| compound | symmetry | case | method | remark | result |
|---|---|---|---|---|---|
| Hf5N2 | #15 | (510) surface | r2SCAN | on (510), O next to Hf, H to Hf and N | H2O dissociation barrier relative to the adsorbed molecule at the r2SCAN level 0.09 eV |
| Hf4TiN4 | #87 | (001) surface | r2SCAN | on (001), O next to Hf, H to Hf and N | H2O dissociation barrier relative to the adsorbed molecule at the r2SCAN level 0.59 eV; ETS for H2O dissociation in r2SCAN -0.199 eV |